Computed values

Ba3SrYb2Re2O12 (space group Cm) / r2SCAN meta-GGA / unit cell volume (40 atoms) 573.6 Å³ / volume per atom 14.34 Å³
tetragonal AuMn$_4$Pd$_2$Ti$_2$ (space group I4/mmm) / r2SCAN meta-GGA / unit cell volume 277.2 Å³ / number of atoms in the cell 18 / volume per atom 15.40 Å³
trigonal CdS$_6$Zn$_5$ (space group P3m1) / PET-OMAD-S (machine-learned potential) / unit cell volume (12 atoms) 241.1 Å³
trigonal AgAuF$_6$Pt (space group P$\bar{3}$1c) / r2SCAN meta-GGA / unit cell volume (Z = 2) 264.2 Å³ / volume per atom 14.68 Å³
rhombohedral Co$_3$Pu (space group R$\bar{3}$m) / DFT (PBEsol) (remark: doubtful) / unit-cell volume (hexagonal axes) 479.8 Å³ / number of atoms in the cell 36 / volume per atom 13.33 Å³
WCrP2Cl2 (space group P-6m2) / rev-vdW-DF2 / unit cell volume 97.65 Å³ / number of atoms in the cell 6 / volume per atom 16.28 Å³
orthorhombic Ag$_2$S$_2$SeSn (space group Cmc2$_1$) / r2SCAN+rVV10 / conventional cell volume (24 atoms) 602.9 Å³
monoclinic Ag$_{40}$S$_{32}$Sb$_7$Sc (space group Cm) / r2SCANh / cell volume V 3414 Å³ / number of formula units Z 2 / volume per atom 21.34 Å³
cubic CoFeSiTi (space group F$\bar{4}$3m) / DFT (PBEsol) / cell volume V 180.9 Å³ / number of formula units Z 4
tetragonal Au$_2$Y (space group I4/mmm) / r2SCAN meta-GGA / volume of the conventional unit cell 125.3 Å³ / number of atoms in the cell 6
cubic Ni$_2$O$_7$Tb$_2$ (space group Fd$\bar{3}$m) / r2SCAN+U / cell volume 954.8 Å³ / number of formula units Z 8
3R-zirconium dichloride / HSE06+D3 / unit-cell volume (hexagonal axes) 194.8 Å³ / number of atoms in the cell 9
orthorhombic AsCaClMg (space group Pmm2) / PBE+SOC / volume of the conventional unit cell 98.99 Å³ / number of formula units Z 1
L10 FePd (space group P4/mmm) / EAM (force field) / unit cell volume (Z = 1) 26.73 Å³
trigonal Ag$_2$BaSe$_2$ (space group P$\bar{3}$m1) / r2SCAN meta-GGA / volume of the conventional unit cell (5 atoms) 133.7 Å³ / volume per atom 26.74 Å³
cubic InLaPt$_4$ (space group F$\bar{4}$3m) / r2SCAN meta-GGA / volume of the conventional unit cell (Z = 4) 456.2 Å³
C15 PrPt$_2$ / optB88-vdW / cell volume V 481.2 Å³ / number of formula units Z 8
monoclinic N$_3$SrTc (space group C2/c) / r2SCAN meta-GGA / cell volume 663.2 Å³ / number of formula units Z 8 / volume per atom 16.58 Å³
ScWO4 (space group Cmmm) / HSE06 hybrid DFT / unit cell volume 138.0 Å³ / number of atoms in the cell 12
SrPbCr2O8 (space group I-4m2) / SCAN+rVV10 / conventional cell volume (24 atoms) 368.2 Å³
orthorhombic As$_3$Pd$_4$SbSr$_4$ (space group Imm2) / HSE06 hybrid DFT / unit cell volume (24 atoms) 593.3 Å³
Ni3Pb4 (space group C2/m) / r2SCAN meta-GGA / unit cell volume (Z = 2) 280.2 Å³ / volume per atom 20.02 Å³
Ga2S3 (space group R3m) / r2SCAN meta-GGA / volume of the unit cell (hexagonal axes) 311.4 Å³ / number of formula units Z 3 / volume per atom 20.76 Å³
triclinic C$_{18}$H$_{14}$N$_4$O$_6$Zn (space group P$\bar{1}$) / r2SCAN+rVV10 / unit-cell volume (Z = 1) 398.2 Å³ / volume per atom 9.260 Å³